BaAuIn2Ge (I4mm), neutral In vacancy, 25-atom cell | PBEsol | DOS near EF (about ±0.4 eV) 0.357 states/eV per atom
Al9TaTi2 (No. 69) | r2SCAN+D3(BJ) | DOS near EF (about ±0.4 eV) 0.322 states/eV per atom
Al3Zr (No. 166) | LDA | DOS near EF (about ±0.4 eV) 0.409 states/eV per atom
Hf3Ta3W2C8 (P2/m) | r2SCAN | DOS near EF (about ±0.4 eV) 0.284 states/eV per atom | mixing enthalpy with respect to R-3m Ta3WC4 and R-3m Hf3WC4 -8.164 meV per atom
AgAl8Ti2 (No. 123) | PBEsol+SOC | DOS near EF (about ±0.4 eV) 0.420 states/eV per atom
Ru5SiTi4 (No. 123) | vdW-DF-cx | DOS near EF (about ±0.4 eV) 0.265 states/eV per atom
LaYNb4Ru6 (I4/mmm) | LDA (VWN) | DOS near EF (about ±0.4 eV) 0.743 states/eV per atom
Ni9SbSi2 (No. 123), Co atom occupying a Ni lattice site (Co_Ni) (site 2 of 4), x_Co = 11.1% | LDA | DOS near EF (about ±0.4 eV) 0.715 states/eV per atom
Au6CoFe2Zr3 (No. 12) | LDA | DOS near EF (about ±0.4 eV) 0.717 states/eV per atom
CuMg3Y2 (No. 166), Ag atom occupying a Cu lattice site (Ag_Cu), 1 in every 4 substituted | PBEsol | DOS near EF (about ±0.4 eV) 0.963 states/eV per atom
AuGe3Pd5 (No. 193), at a pressure of 2.5 GPa | r2SCAN+SOC | DOS near EF (about ±0.4 eV) 0.414 states/eV per atom
CoCr6MnSn4 (No. 107) | N12 (remark: doubtful) | DOS near EF (about ±0.4 eV) 1.104 states/eV per atom | spin polarization near EF 10.66 % | largest single-site spin moment (m_max) 1.267 μB | mixing enthalpy with respect to P4mm Cr3MnSn2 and P4mm Cr3CoSn2 -6.848 meV per atom
L10 NiPt (No. 123), Ir atom occupying a Pt lattice site (Ir_Pt), 1 in every 16 substituted | BEEF-vdW | DOS near EF (about ±0.4 eV) 1.444 states/eV per atom | spin polarization near EF -30.91 % | cell spin magnetic moment 16.12 μB | largest single-site spin moment (m_max) 0.685 μB
GeNb6Pt (No. 200), neutral Nb-on-Pt antisite defect (Nb_Pt), 32 atoms per supercell | HSE06 | DOS near EF (about ±0.4 eV) 0.868 states/eV per atom
Au3MnPd12 (No. 123), Zn atom occupying a Pd lattice site (Zn_Pd) (site 5 of 5), 1 in every 24 substituted | r2SCAN | DOS near EF (about ±0.4 eV) 0.919 states/eV per atom | spin polarization near EF -7.52 % | largest single-site spin moment (m_max) 4.266 μB
AgCuSnTe3 (No. 11), neutral Cu-on-Te antisite defect (Cu_Te) (next to 3 Ag, 2 Sn and 1 Te), 24 atoms per supercell | r2SCAN+D3(BJ)-ATM+SOC (remark: doubtful: the cells may differ in a second way, such as a distortion that only some of them made, so their differences needn't come from the stated change) | DOS near EF (about ±0.4 eV) 0.402 states/eV per atom
CrInPd6 (No. 123), neutral In-on-Cr antisite defect (In_Cr), 32 atoms per supercell | LDA | DOS near EF (about ±0.4 eV) 0.882 states/eV per atom | spin polarization near EF 10.54 % | cell spin magnetic moment 2.898 μB | largest single-site spin moment (m_max) 2.885 μB
GaHf4O8 (No. 216), (001) in-plane biaxial strain of -0.5% | r2SCAN+SOC | DOS near EF (about ±0.4 eV) 0.228 states/eV per atom | energy difference ΔE with respect to the unstrained lattice 0.285 meV per atom | average in-plane normal stress (+ tensile, − compressive) -0.574 GPa
V10CrMo (C2/m) | r2SCAN+rVV10 | DOS near EF (about ±0.4 eV) 1.329 states/eV per atom | mixing enthalpy with respect to Cmmm V5Cr and Cmmm V5Mo 5.801 meV per atom
Co6Ge4Pt (No. 156), (0001) in-plane biaxial strain of -1.5% | HSE06 (remark: doubtful: this method may have relaxed the cell to another structure than the given one) | DOS near EF (about ±0.4 eV) 0.248 states/eV per atom | spin polarization near EF -5.45 % | largest single-site spin moment (m_max) 1.981 μB | energy difference ΔE with respect to the unstrained lattice 5.762 meV per atom | average in-plane normal stress (+ tensile, − compressive) -4.303 GPa
B4Co3Fe (No. 6), Ga atom occupying a Co lattice site (Ga_Co) (site 1 of 3), 1 in every 12 substituted | PBEsol | DOS near EF (about ±0.4 eV) 0.461 states/eV per atom | cell spin magnetic moment 0.000 μB | largest single-site spin moment (m_max) 0.000 μB
CuNi4P3Y2 (No. 115), neutral Y-site vacancy (V_Y), 40 atoms per supercell | HSE06 | DOS near EF (about ±0.4 eV) 0.342 states/eV per atom
Ga3Ni4SnSr2 (No. 21) | BLYP | DOS near EF (about ±0.4 eV) 0.592 states/eV per atom
As3PS2Sc6 (No. 2) | HSE06 | DOS near EF (about ±0.4 eV) 0.246 states/eV per atom